Simulation summary

monoclinic RbCrH₂F₆ (C2/c, monoclinic) / r2SCAN+U+rVV10 / hole effective mass parallel to the layers: 12 m₀ / density of states effective mass of holes: 9.5 m₀ / 300 K effective density of valence-band states NV: 7.4e+20 cm⁻³ / splitting between the top valence band and the next same-spin band: 0.01 eV / absolute VBM↑–VBM↓ separation: 2.16 eV